DFT results

Crystal; Space group; Functional; Volume of the conventional unit cell (Z = 2) [Å³]
monoclinic LiZnBeAlS₄; P2₁, monoclinic; r2SCAN; 289.8